Computed values

[r²SCAN] O-Y glass (40 at.% Y, balance O), bismuth at the yttrium position, mean value for the sites sampled (remark: the same calculation in HSE06 failed its lab check; a learned potential made the glass): charge-state transition level (2+/+) referenced to the VBM = 0.85 eV, charge-state transition level (+/0) referenced to the VBM = 0.56 eV, charge-state transition level (0/−) referenced to the VBM = 3.23 eV, charge-state transition level (2+/0) referenced to the VBM = 0.70 eV